We ran PBE0 on Rb2Cd2F4BrCl (I4mm, #107) and found that its calculated band-gap energy is 5.37 eV.
When Rh5Pd (Cmmm, #65) is calculated with r²SCAN, the Drude plasma energy ħΩ_p is 7.26 eV, the rms Fermi velocity ⟨v_F²⟩^(1/2) is 4.41 ×10⁵ m/s, the product of resistivity and mean free path is 4.42 ×10⁻¹⁶ Ω m², the ω_p,min is 6.73 eV, the maximum plasma energy ħω_p is 7.66 eV and the ρλ along the most favorable axis is 4.03 ×10⁻¹⁶ Ω m².